- Y2S2Te [Immm, #71]: PET-OMat-S (machine-learned potential) largest normal-mode wavenumber at the simulation cell's Brillouin-zone center 305.5 cm-1
- MnZn3Te4 [P-42m, #111], -0.8% isotropic strain within the (110) plane: r2SCAN meta-GGA largest normal-mode wavenumber at the simulation cell's Brillouin-zone center 211.4 cm-1, largest atomic spin magnetic moment 4.464 μB, strain energy E_s 1.017 meV per atom, mean in-plane stress σ_∥ (positive = tensile) -0.695 GPa
- Ca3MgSe4 [P-43m]: DFT (PBEsol) largest normal-mode wavenumber at the simulation cell's Brillouin-zone center 257.0 cm-1, mixing enthalpy with respect to F-43m MgSe and F-43m CaSe 19.69 meV per atom
- SnSi3 [Pmm2, #25]: DFT (PBEsol) largest normal-mode wavenumber at the simulation cell's Brillouin-zone center 485.0 cm-1
- Rh2Bi2SeS [P21, #4]: HSE06 hybrid DFT largest normal-mode wavenumber at the simulation cell's Brillouin-zone center 312.5 cm-1, mixing enthalpy with respect to P213 RhBiSe and P213 RhBiS 8.991 meV per atom
- BiSbP2S2 [P1, #1]: rVV10 largest normal-mode wavenumber at the simulation cell's Brillouin-zone center 428.4 cm-1
- Ag2HgSnS2Te2 [Fmm2, #42]: r2SCAN meta-GGA largest normal-mode wavenumber at the simulation cell's Brillouin-zone center 295.2 cm-1
- Mn3HgTe4 [P1], -3% uniaxial strain along [010]: DFT (PBEsol) largest normal-mode wavenumber at the simulation cell's Brillouin-zone center 207.4 cm-1, largest atomic spin magnetic moment 4.171 μB, strain energy E_s 3.736 meV per atom, uniaxial stress (tension positive) -1.284 GPa
- Nb3Se [Pm-3n]: DFT (PBEsol) largest normal-mode wavenumber at the simulation cell's Brillouin-zone center 285.6 cm-1, ν (Hill average) 0.304, aggregate compressional wave velocity V_P 5.608 km s⁻¹, aggregate shear-wave velocity V_S 2.974 km s⁻¹, elastic Debye temperature θ_D 388.3 K